Computed values

Within DFT-r2SCAN, hexagonal Mn4NiC2As (P-6m2) is found to have a volume of the conventional unit cell of 88.56 Å³ and a number of atoms in the cell of 8. Al2P4N3As3 (Amm2) was studied in r2SCAN+D3(BJ), where its cell volume V (24 atoms) equals 417.7 Å³.